Simulation summary

A15 Nb3Ga was studied in PET-MAD-S 1.6 (machine-learned potential), where its unit cell volume (Z = 2) equals 139.0 Å³ and its volume per atom equals 17.38 Å³.
Within DFT-PBEsol, tungsten mononitride (P63mc) is found to have a unit cell volume of 160.1 Å³ and a number of formula units Z of 8.
YCdO2Cl (P3m1) was studied in r2SCAN+U, where its unit cell volume (Z = 1) equals 84.80 Å³.
Within DFT-r2SCAN, Rb2AgAuSe2 (rubidium silver gold selenide) (P2/m) is found to have a unit cell volume (Z = 1) of 193.9 Å³.
Within DFT-r2SCAN, Cu2GaAlO4 (copper gallium aluminum oxide) (P-3m1) is found to have a unit cell volume of 83.12 Å³, a number of atoms in the cell of 8 and a volume per atom of 10.39 Å³.
Within DFT-r2SCAN, the W-Nb compound W4Nb (R-3m) is found to have a unit cell volume (hexagonal axes, Z = 3) of 243.7 Å³.
Within DFT-HSE06, Cd2ZnS3 (cadmium zinc sulfide) (Cmc21) is found to have a unit cell volume (24 atoms) of 563.5 Å³.
In4NSb3 (P3m1) was studied in vdW-DF, where its unit cell volume (Z = 1) equals 267.8 Å³.
Ir3Si (I4/mcm) was studied in DFT-PBEsol, where its unit cell volume equals 218.0 Å³ and its number of formula units Z equals 4.
Within DFT-PBEsol, Au2CuSn4 (C2/m) is found to have a unit cell volume of 311.9 Å³ and a number of atoms in the cell of 14.
La3AlS (lanthanum aluminum sulfide) (Pm-3m) was studied in SCAN, where its unit cell volume equals 163.9 Å³ and its number of atoms in the cell equals 5.
Within DFT-r2SCAN, ZnHgBa4Cu2O8 (I4/mmm) is found to have a unit cell volume of 572.5 Å³, a number of formula units Z of 2 and a volume per atom of 17.89 Å³.
Ba3In2Ga2Ge4 (P-3m1) was studied in DFT-r2SCAN, where its unit cell volume equals 310.5 Å³, its number of atoms in the cell equals 11 and its volume per atom equals 28.23 Å³.
Within r2SCANh, neodymium zirconate (Fd-3m) is found to have a unit cell volume of 1222 Å³ and a number of atoms in the cell of 88.
the Sc-Ru-Ag compound Sc3RuAg2 (P4/mmm) was studied in WC, where its unit cell volume equals 109.1 Å³ and its number of atoms in the cell equals 6.
quadruple perovskite CeCu3Fe4O12 (Im-3) was studied in r2SCAN+U, where its unit cell volume (40 atoms) equals 405.2 Å³.
Within r2SCAN+rVV10, Na4CdP2 (sodium cadmium phosphide) (I212121) is found to have a unit cell volume of 592.5 Å³ and a number of atoms in the cell of 28.
Within PET-OMat-S (machine-learned potential), MnPd2Al4 (R-3m) is found to have a unit cell volume (hexagonal axes, 21 atoms) of 319.7 Å³.
TlAgCdTe3 (thallium silver cadmium telluride) (Cm) was studied in r2SCAN+rVV10, where its unit cell volume (Z = 2) equals 416.3 Å³ and its volume per atom equals 34.69 Å³.
Within DFT-PBEsol, Fe2GaAl (Fm-3m) is found to have a unit cell volume of 184.8 Å³, a number of atoms in the cell of 16 and a volume per atom of 11.55 Å³.
Within DFT-r2SCAN, TiMo (Pm-3m) is found to have a unit cell volume (Z = 1) of 31.33 Å³.
Within DFT-r2SCAN, Sr2Ca2NiMnNb2O12 (Cc) is found to have a unit cell volume of 951.2 Å³ and a number of atoms in the cell of 80.
Within DFT-r2SCAN, the Y-Ni compound YNi2 (Fd-3m) is found to have a unit cell volume (Z = 8) of 361.2 Å³.
Within r2SCAN+U, orthorhombic gallium ferrite is found to have a unit cell volume of 418.4 Å³, a number of atoms in the cell of 40 and a volume per atom of 10.46 Å³.